DFT results

- intermetallic MgVPt6 [P4/mmm]: r²SCAN density of states at the Fermi level 0.80 per eV per atom
- ordered Cd0.6Zn0.4Se0.6Te0.4 [Cm]: PET-OMat-S (machine-learned potential) (remark: without LO-TO splitting) highest Γ-point phonon frequency 197 cm⁻¹
- Sb(0001)/Mo2C(101) stack: r²SCAN+rVV10 effective work of adhesion min(W_sep, 2γ_metal) 0.601 J/m2, angle of contact 0 degrees, metal–substrate distance 1.99 Å
- NiPdVSe4 [Imma]: r²SCAN electric field gradient (EFG) Vzz at nickel nuclei 0.99 ×10²¹ V/m², asymmetry parameter of the electric field gradient at Ni 0.35, Ni NQCC (absolute value) 3.88 MHz, highest ν_NQR(Ni) 1.98 MHz, electric field gradient (EFG) Vzz at vanadium nuclei -3.81 ×10²¹ V/m², asymmetry parameter of the electric field gradient at V 0.86
- α-quartz GeO2 [P3121], F on O's site next to Si on Ge's site: PBE0 (remark: F_O–Si_Ge(-1) has rearranged away from the named sites) complex binding energy ((F(O)–Si(Ge))^1- from F(O)^1- + Si(Ge)^0, isolated defects minus complex) -0.34 eV
- yttrium aluminum selenide YAlSe3 [Cmc2_1]: r²SCAN+rVV10 calculated direct gap Eg^dir 2.28 eV
- intermetallic Ca2In5Sn [Pbam]: r²SCAN (remark: metallic, and in good metals electrons carry most of the heat) B/G 2.07, longitudinal acoustic velocity 3.40 km/s, vt 1.84 km/s, Debye sound velocity vD 2.05 km/s, ΘD 207 K, minimum phonon thermal conductivity 0.45 W/m-K
- Y8Ir24B5 [Pm-3m]: r²SCAN ρ 15.88 g/cm^3, energy relative to competing phases 17 meV/atom, E_coh per atom 7.05 eV atom⁻¹, D(EF) 0.41 per eV per atom
- NbV3Cr4 [P4/mmm]: r²SCAN CIELAB lightness L* 79, colour parameter a* -1, CIE b* -4, C*ab 4
- sodium copper chromium fluoride Na2CuCrF7 [Pnma]: r²SCAN+U B/G 1.72, longitudinal acoustic velocity 5.06 km/s, vt 2.89 km/s, Debye sound velocity vD 3.21 km/s, ΘD 413 K, minimum phonon thermal conductivity 1.1 W/m-K
- NbSb4 [C2/c]: DFT-LDA (remark: doubtful: it includes the strain energy of another functional's geometry) ΔEf 0.05 eV atom⁻¹
- lanthanum gallium nitride La2GaN3 [C2/c], substitutional Zr impurity at the La site, site 8f at 0.24 0.21 0.85: r²SCAN with HSE06 band edges (remark: further charges may be stable) zero-phonon line (ZPL) for hole capture at q = 0 2.47 eV, structural relaxation energy after a defect of charge 0 captures a hole 0.38 eV, avg. phonon energy (h⁺ capture at q = 0) 49 meV, lower bound on the electron–phonon coupling strength (Huang–Rhys S) for hole capture at defect charge 0 7.8, classical nonradiative hole-trapping barrier (defect charge 0 before capture) 2.90 eV, emission peak energy for radiative hole capture in charge state 0 2.09 eV
- intermetallic Fe3Rh4Zn [Pmmm]: r²SCAN bare plasma frequency ωpl 4.57 eV, rms Fermi velocity ⟨v_F²⟩^(1/2) 6.03 ×10⁵ m/s, λ × ρ0 19.2 ×10⁻¹⁶ Ω m², min. plasma freq. 4.29 eV, maximum plasma frequency 5.03 eV, electrical resistivity times electron mean free path (ρ·λ) for transport along the best axis 14.1 ×10⁻¹⁶ Ω m²
- C6Al2Cl10N2S4 [P-1], at 1.5 GPa: HISS (remark: doubtful) average electron effective mass 2.34 m_e
- C5H7AgO2 [P2_1/c]: r²SCAN+rVV10 hull distance 188 meV/atom, E_coh per atom 4.55 eV atom⁻¹, ρ 2.64 g/cm^3
- Sc(TeO3)F [Pnna], Sc antisite on the Te site, in the growth that favours it most: r²SCAN with HSE06 band edges defect formation energy at the valence band maximum (q = +1) 1.18 eV, defect formation energy at the valence band maximum (q = 0) 2.32 eV, defect formation energy at the valence band maximum (q = -1) 3.92 eV
- ordered HfZr0.5Ti0.5N(0 1 0) [Amm2], 3.7 Å film: HSE electron work function 3.75 eV
- Ca3Au2Sn2 [C2/m]: r²SCAN mean interband ε″ (800–2500 nm) 18
- calcium yttrium silver selenide CaYAgSe3 [P2_1/m]: r²SCAN electron DOS effective mass 0.56 m_e, Nc at 300 K 1.1e+19 per cm³, energy distance from the lowest conduction band to the next 0.36 eV, hole effective mass 0.81 m_e, m*_DOS,h 1.8 m_e, valence band effective density of states Nv at 300 K 6e+19 per cm³
- sodium neptunium oxide Na5NpO6 [C2/m], n-type conduction: HSE06 + spin-orbit coupling (remark: The electrons are so heavy that they may hop rather than move in bands, which the calculation assumes) absolute Seebeck coefficient S(T = 300 K) at doping level N = 1e+18 cm⁻³ -815 μV K⁻¹, absolute Seebeck coefficient S(T = 300 K) at doping level N = 1e+19 cm⁻³ -617 μV K⁻¹
- AgZnScSe3 [Cm]: r²SCAN lowest optical phonon frequency at Γ (imaginary shown as negative) 33.99 cm⁻¹
- ordered CaGe0.5Si0.5N2 [I-4], vacant N site: r²SCAN with HSE06 band edges (remark: further charges may be stable) zero-phonon line (ZPL) for hole capture at q = 0 3.14 eV, structural relaxation energy after a defect of charge 0 captures a hole 1.08 eV, avg. phonon energy (h⁺ capture at q = 0) 52 meV, classical nonradiative hole-trapping barrier (defect charge 0 before capture) 0.99 eV, emission peak energy for radiative hole capture in charge state 0 2.06 eV, free-to-bound emission linewidth at 300 K (hole capture in charge state 0) 0.64 eV
- Ca2Pd3Sn4 [Cmce]: r²SCAN Ca 3d projected DOS at the Fermi level (states/eV per Ca atom) 0.38, Pd 4d projected DOS at the Fermi level (states/eV per Pd atom) 0.21, Sn 5s projected DOS at the Fermi level (states/eV per Sn atom) 0.053, Sn 5p projected DOS at the Fermi level (states/eV per Sn atom) 0.44
- Ni on AlSb(001): r²SCAN with HSE06 band edges (remark: this method failed a lab check: a barrier's change between two contacts on one III–V crystal; this method failed a lab check: a barrier's change between two nitrides or other such compounds on Si or Ge) ΦBn 0.98 eV, ΦBp 0.60 eV
- SiC [P3m1], As on Si's site, site 1b at 1/3 2/3 0.6: r²SCAN with HSE06 band edges Ec − ε(0/1+) 0.05 eV [measured: SiC (4H, P63mc): defect level below the conduction band = 127 meV (for As, donor, cubic site)]
- Fm-3m NbC(100) on R3m InGaZnO4(11-20): r²SCAN+rVV10 (remark: this method failed a lab check: work of separation) separation work 1.63 J/m2
- Ag2CdGeS2Te2 [Fmm2]: HSE lowest optical phonon frequency at Γ (imaginary shown as negative) 29.55 cm⁻¹
- magnesium cadmium zinc oxide Mg30CdZnO32 [P4/mmm]: r²SCAN V/N 9.4 Å³/atom
- intermetallic TaNbNiPt [P4mm]: r²SCAN interband part of Im ε(ω) at a photon energy of 3 eV 21, interband part of Im ε(ω) at a photon energy of 5 eV 13
- intermetallic YMg3Al8 [P3m1]: r²SCAN interband part of Im ε(ω) at a photon energy of 3 eV 15, interband part of Im ε(ω) at a photon energy of 5 eV 3.1
- VAs2 [C2/m]: r²SCAN + spin-orbit coupling (remark: The undoped crystal's own electrons and holes change the coefficient by 10 μV/K or more up to 10²¹ per cm³ at 300 K, up to 10²¹ at 600 K and up to 10²¹ at 900 K, and the second set's often at heavier doping and lower temperature too. Those values, of which some even have their sign reversed, hang on the overlap, and on giving electrons and holes the same relaxation time. r2SCAN can close a real gap. HSE06 gives these bands no gap) undoped Seebeck coefficient at 300 K -22 μV K⁻¹, undoped Seebeck coefficient at 600 K -27 μV K⁻¹, undoped Seebeck coefficient at 900 K -15 μV K⁻¹
- C16H20S2 [C222_1]: r²SCAN+rVV10 hole eff. mass (b direction) 5.9 m_e, a-axis hole effective mass 8.0 m_e, c-axis hole mass mh,c 37 m_e